DFT results

We ran GGA-PBEsol on PbPd7 [I4/mmm, tetragonal] and found that its min. optical phonon freq. at Γ (imag. as negative) is 84.00 cm⁻¹. We ran PET-MAD-S 1.6 (machine-learned potential) on InSc5N6 [P4/mmm, tetragonal] and found that its min. optical phonon freq. at Γ (imag. as negative) is 108.6 cm⁻¹. When In3NaP2Te2 [P-4m2, tetragonal] (in the unit cell of NaIn3P2Se2) is calculated with GGA-PBEsol, the min. optical phonon freq. at Γ (imag. as negative) is -31.68 cm⁻¹. When AgScO [P4/nmm, tetragonal] is calculated with MACE-MPA-0 (machine-learned potential), the min. optical phonon freq. at Γ (imag. as negative) is 69.31 cm⁻¹.